Formula  Symmetry  Functional  Sommerfeld coefficient [mJ/(mol K²)]
Zr3Pd  Pm-3n, #223  PBEsol+DMFT  13.816
HfNb2AlC2  P6_3/mmc, #194  PBEsol+DMFT  4.134